[DFT-r2SCAN] LaAsO3 (space group #14): formation enthalpy = -2.67 eV/atom
[BEEF-vdW] delta-Sb2Te: electronic density of states near the Fermi level (within about 0.4 eV) = 0.152 states/eV per atom